{"formula": "Sr4S3Se", "sg": "Pm-3m", "xc": "WC", "calculated bandgap energy [eV]": 2.30}